Calculated properties

CsErO2 (P63/mmc, #194)
functional: DFT (r2SCAN)
remark: 4f moments left out
net moment: 0.00 μB per formula unit